First-principles data

According to r2SCAN shifted to the HSE06 gap, monoclinic Ba2MgO7Si2 has a long-wavelength refractive index of 1.68, an optical dielectric constant of 2.82, a refractive index at 589 nm of 1.69, a long-wavelength birefringence of 0.020, a birefringence at 589 nm of 0.021 and an Abbe number of 62.

At the r2SCAN shifted to the HSE06 gap level, triclinic MoNb2O8 (space group P1) shows a long-wavelength refractive index of 2.19, an optical dielectric constant of 4.80, a refractive index at 589 nm of 2.27, a long-wavelength birefringence of 0.136, a birefringence at 589 nm of 0.152 and an Abbe number of 20.

According to r2SCAN+U shifted to the HSE06 gap, BaMnIrO6 (space group P312) has a long-wavelength refractive index of 2.38, an optical dielectric constant of 5.68, a refractive index at 589 nm of 2.60, a long-wavelength birefringence of 0.209, a birefringence at 589 nm of 0.402 and a direct absorption onset at α = 1 μm⁻¹ of 2.00 eV.

At the r2SCAN shifted to the HSE06 gap level, monoclinic IK5O6 (space group C2/m) shows a long-wavelength refractive index of 1.67, an optical dielectric constant of 2.78, a refractive index at 589 nm of 1.69, a long-wavelength birefringence of 0.011, a birefringence at 589 nm of 0.013 and an Abbe number of 38.